First-principles data

[DFT (LDA)] CaNi₄SiP₂ (P4/mmm, no. 123): unit cell volume = 102.4 Å³, number of atoms in the cell = 8, volume per atom = 12.80 Å³
[DFT-PBEsol] ordered LiTa₀.₅Nb₀.₅O₃ (R3, no. 146): unit cell volume (hexagonal axes) = 315.2 Å³, number of atoms in the cell = 30
[PBE+D3(BJ)] wurtzite CdS (P6₃mc, no. 186): unit cell volume (4 atoms) = 99.37 Å³
[MACE-MPA-0 (machine-learned potential)] Ti₄Mn₃Rh (P4/mmm, no. 123): unit cell volume = 108.9 Å³, number of formula units Z = 1
[PET-MAD-S 1.6 (machine-learned potential)] ZrMoCN (P3m1, no. 156): unit cell volume = 46.91 Å³, number of formula units Z = 1
[MACE-MPA-0 (machine-learned potential)] Sc₆As₂PSb₃ (C2/m, no. 12): unit cell volume (24 atoms) = 542.8 Å³
[DFT-HSE06] ordered ZnS₀.₂₅Se₀.₅Te₀.₂₅ (Pmm2, no. 25): unit cell volume = 189.6 Å³, number of atoms in the cell = 8
[DFT-r2SCAN] Ca2Ge (Fm-3m): unit cell volume = 368.6 Å³, number of atoms in the cell = 12
[DFT-r2SCAN] PbSi2 (P3m1): unit cell volume = 157.1 Å³, number of formula units Z = 2
[MACE-MPA-0 (machine-learned potential)] Au₃Cu₅Sn₈ (Pm, no. 6): unit cell volume = 337.1 Å³, number of atoms in the cell = 16
[PET-OMat-S (machine-learned potential)] Hf₄Pt₇Ge₆ (Im3̄m, no. 229): unit cell volume = 579.7 Å³, number of atoms in the cell = 34, volume per atom = 17.05 Å³
[DFT-HSE06] KZn₂GaTe₄ (I4̄2m, no. 121): unit cell volume (Z = 2) = 538.4 Å³, volume per atom = 33.65 Å³
[PET-OMat-S (machine-learned potential)] LaCo2Ge2 (I4/mmm): unit cell volume (Z = 2) = 173.0 Å³
[PET-OMAD-S (machine-learned potential)] Hg₃STe₂ (Imm2, no. 44): unit cell volume (Z = 2) = 375.3 Å³, volume per atom = 31.28 Å³
[DFT-HSE06] ordered Sr₀.₅Ca₀.₅PdSi (P4mm, no. 99): unit cell volume (6 atoms) = 131.4 Å³
[DFT-r2SCAN] Cd₂Hg₃Se₂TeS₂ (Pm, no. 6): unit cell volume = 581.7 Å³, number of formula units Z = 2